Calculated properties

1. La<sub>2</sub>Ru<sub>3</sub>Ge<sub>5</sub> (space group #72): r2SCAN+SOC (remark: The undoped crystal's own electrons and holes change the coefficient by 10 μV/K or more up to 10²¹ per cm³ at 300 K, up to 10²¹ at 600 K and up to 10²¹ at 900 K, and the second set's often at heavier doping and lower temperature too. Those values hang on the overlap, and on giving electrons and holes the same relaxation time. HSE06 gives these bands no gap) intrinsic Seebeck coefficient at 300 K 21 μV K⁻¹, intrinsic Seebeck coefficient at 600 K 5 μV K⁻¹, intrinsic Seebeck coefficient at 900 K 1 μV K⁻¹